DFT results

compound  symmetry  system  theory  workfunction [eV]
tetragonal Ag2CuTe4V  P-42m  (111) surface, outermost layer V, subsurface Te  r2SCAN+rVV10  4.74
MoP4  C2/c  (110) surface, ending in half a plane of P over P  r²SCAN  5.24
tetragonal CuPd2Ta  I4/mmm  (100) surface, 3.8 Å slab  PBEsol  4.97
La3NiCu3  C2/m  (001) surface, 14.5 Å film  HSE06  2.93
tetragonal AgHf2  I4/mmm  (001) surface  r²SCAN  4.18
tetragonal Al3Fe4  I4/mmm  (001) surface  r²SCAN  3.89
monoclinic MgY2Zn4  C2/m  (001) surface, outermost layer Mg, subsurface Y  r²SCAN  3.52
cubic AgMgPdY  F-43m  (110) surface, 7.2 Å slab  v2-sregTM  3.58
ReGe2  C2/m  (10-1) surface  RPBE  4.51
ScMn2BC  Cmcm  (001) surface, ending in Mn over C  r²SCAN  4.18
Pt5GaP  P4/mmm  (112) surface  r²SCAN  5.32
hexagonal Au2In3PtY3  P-62m  (10-10) surface, 13.3 Å slab  vdW-DF3-opt1  3.71